First-principles data

alpha-aluminium oxide (No. 167), H-O pair (H_i–O_i) | HSE06 (remark: the host may rearrange around H_i–O_i(+3); the host may rearrange around O_i(+2)) | E_bind (H_i^• + O_i^•• → (H_i–O_i)^•••, positive = bound) -0.20 eV
cubic yttrium(III) oxide (No. 206), Ca-Ge pair (Ca_Y–Ge_Y) | PBE0 (remark: the host may rearrange around Ca_Y(+1)) | E_bind (Ca_Y^• + Ge_Y^• → (Ca_Y–Ge_Y)^••, positive = bound) 0.95 eV
wurtzite zinc(II) oxide (No. 186), F-Na pair (F_O–Na_Zn) | r2SCAN (remark: a level of Na_Zn may be missing) | E_bind (F_O^• + Na_Zn′ → (F_O–Na_Zn)^×, positive = bound) 0.92 eV
HfO2 (Pca21), Ta on Hf's site next to interstitial H | r2SCAN (remark: some electrons of Ta_Hf–H_i(-5) may be the host's own; some electrons of Ta_Hf(-4) may be the host's own) | E_bind (Ta_Hf′′′′ + H_i′ → (Ta_Hf–H_i)′′′′′, positive = bound) 0.10 eV